Compound & Symmetry & Method & Result \\
\hline
orthorhombic C$_4$H$_{12}$Cl$_4$FeN & #28 & r2SCAN+rVV10 & mean Bader charge (N) -1.06 e; mean Bader charge (H) 0.08 e; mean Bader charge (Fe) 1.53 e; mean Bader charge (C) 0.24 e; mean Bader charge (Cl) -0.60 e \\
orthorhombic O$_4$PdSb & #30 & r2SCAN meta-GGA & mean Bader charge (Pd) 1.37 e; mean Bader charge (Sb) 3.07 e; mean Bader charge (O) -1.11 e \\
monoclinic La$_4$N$_2$Se$_3$ & #12 & r2SCAN+rVV10 & mean Bader charge (La) 1.83 e; mean Bader charge (N) -1.67 e; mean Bader charge (Se) -1.33 e \\
PdGa2Sn & P21/m & r2SCAN meta-GGA & mean Bader charge (Pd) -0.79 e; mean Bader charge (Ga) 0.20 e; mean Bader charge (Sn) 0.40 e \\
hexagonal Hf$_2$Si & #189 & r2SCAN meta-GGA & mean Bader charge (Hf) 1.02 e; mean Bader charge (Si) -2.05 e \\
monoclinic Bi$_2$Hf$_3$Ti$_4$ & #12 & r2SCAN meta-GGA & mean Bader charge (Hf) 0.13 e; mean Bader charge (Ti) 0.57 e; mean Bader charge (Bi) -1.34 e \\
cubic AlPdPtZn & #216 & r2SCAN meta-GGA & mean Bader charge (Pd) -0.86 e; mean Bader charge (Pt) -1.74 e; mean Bader charge (Zn) 0.58 e; mean Bader charge (Al) 2.02 e \\
rhombohedral Br$_8$CaRb$_6$ & #148 & r2SCAN+rVV10 & mean Bader charge (Rb) 0.84 e; mean Bader charge (Ca) 1.56 e; mean Bader charge (Br) -0.83 e \\
orthorhombic O$_5$SiY$_2$ & #62 & r2SCAN meta-GGA & mean Bader charge (Y) 2.26 e; mean Bader charge (Si) 3.30 e; mean Bader charge (O) -1.57 e \\
orthorhombic AgCaTe$_3$Y & #63 & r2SCAN+rVV10 & mean Bader charge (Ag) -0.05 e; mean Bader charge (Ca) 1.50 e; mean Bader charge (Y) 1.86 e; mean Bader charge (Te) -1.10 e \\
tetragonal MnMo$_4$Ta$_5$ & #123 & r2SCAN meta-GGA & mean Bader charge (Ta) 0.59 e; mean Bader charge (Mo) -0.58 e; mean Bader charge (Mn) -0.67 e \\
ScAg3Zn4 & P4/mmm & r2SCAN meta-GGA & mean Bader charge (Sc) 1.47 e; mean Bader charge (Ag) -0.43 e; mean Bader charge (Zn) -0.04 e \\
orthorhombic CaGe$_2$Rh & #71 & r2SCAN meta-GGA & mean Bader charge (Ca) 1.40 e; mean Bader charge (Rh) -0.93 e; mean Bader charge (Ge) -0.24 e \\
NiIr & R-3m & r2SCAN meta-GGA & mean Bader charge (Ni) 0.30 e; mean Bader charge (Ir) -0.30 e \\
hexagonal Al$_3$IrNiRhZr$_3$ & #174 & r2SCAN meta-GGA & mean Bader charge (Zr) 1.61 e; mean Bader charge (Ni) -2.98 e; mean Bader charge (Rh) -2.46 e; mean Bader charge (Ir) -2.99 e; mean Bader charge (Al) 1.20 e \\
Sr3Au6Ge2Si & P-3m1 & r2SCAN meta-GGA & mean Bader charge (Sr) 1.48 e; mean Bader charge (Au) -0.86 e; mean Bader charge (Ge) -0.15 e; mean Bader charge (Si) 1.03 e \\